formula & space group & case & theory & result \\
\hline
film of hexagonal tungsten mononitride (10-10) on hexagonal LaGa2(10-12) & - & - & r²SCAN+rVV10 & work of separation W_sep 2.07 J/m²; shortest interfacial contact distance 2.36 angstrom; junction contact potential 2.44 eV \\
MgZr4C2Bi & P-6m2, No. 187 & - & r2SCAN & plasma energy 4.16 eV; root-mean-square Fermi velocity 4.90 ×10⁵ m/s; figure of merit ρ0λ 15.8 ×10⁻¹⁶ Ω m²; ħω_p,min 1.67 eV; ωp,max 4.95 eV; resistivity scaling figure of merit ρλ for the best axis 11.5 ×10⁻¹⁶ Ω m² \\
Y3BBi & Pm-3m & - & r²SCAN+rVV10 & Im ε_inter at ħω = 0.5 eV 14; Im ε_inter at ħω = 0.75 eV 15; Im ε_inter at ħω = 1 eV 18; Im ε_inter at ħω = 1.25 eV 19; Im ε_inter at ħω = 1.5 eV 17; Im ε_inter at ħω = 2 eV 14 \\
V2Re & I4/mmm, No. 139 & - & r2SCAN & formation enthalpy -0.39 eV atom⁻¹ \\
CrCl2 & Pnnm, No. 58 & - & r²SCAN+U & effective mass of electrons along the crystallographic c axis 1.3 m₀; a-axis electron effective mass 7.8 m₀; me* along b 9.3 m₀ \\
Rb2CaCeSe4 & P2/m & - & r²SCAN+rVV10 shifted to the HSE06 gap & refractive index in the long-wavelength limit 2.27; electronic part of the relative permittivity (εel) 5.16; RI at 589 nm 2.61; birefringence in the long-wavelength limit 0.212; birefringence at a wavelength of 589 nm 0.433; E_onset (direct absorption, α = 1/μm) 2.17 eV \\
film of orthorhombic Ag3Sn(001) on tetragonal titanium trialuminide (101) & - & - & r²SCAN+rVV10 & work of separation W_sep 2.37 J/m²; shortest interfacial contact distance 2.64 angstrom; junction contact potential 0.03 eV \\
SrBPO5 & P3121 & holes & r²SCAN + spin-orbit coupling & thermopower at 900 K for a doping level of 1e+18 cm⁻³ 739 μV/K; thermopower at 900 K for a doping level of 1e+19 cm⁻³ 541 μV/K; thermopower at 900 K for a doping level of 1e+20 cm⁻³ 342 μV/K; thermopower at 900 K for a doping level of 1e+21 cm⁻³ 136 μV/K \\